Calculated properties

Compound; Space group; Theory; Bulk modulus B [GPa]; observed
Ni3Cu2Ge; Cmmm; GGA-PBEsol; 198; -
GaAlSb2; P-4m2; r²SCAN+rVV10; 57; -
Zn2Sn2AsSb3; C2; SevenNet-l3i5 (machine-learned potential); 44; -
MnW7(P2O7)8; P-1; r²SCAN+U; 57; -
Heusler Co2TiAl; -; r²SCAN; 173; -
Mg2RuIn; P63/mmc; GGA-PBEsol; 86; -
face-centered cubic Ru; -; PET-OMAD-S (machine-learned potential); 327; Ru (hcp, P63/mmc): bulk modulus = 320.8 GPa
Y4IrIn; F-43m; r²SCAN; 68; -
YTiO3F; C2/m; r²SCAN; 93; -
Rb2PdSe16; P-4b2; r²SCAN+rVV10; 20; -
Y3FeAl3Ge2; P-62m; r²SCAN; 90; -
SrPdAl; Pbcm; r²SCAN; 56; -
La2CuScTe5; Cmc21; r²SCAN+rVV10; 57; -
YAgZnAl; F-43m; r²SCAN; 88; -
BaF4; P21/m; r²SCAN; 65; -
Sc3In; Pm-3m; r²SCAN; 66; -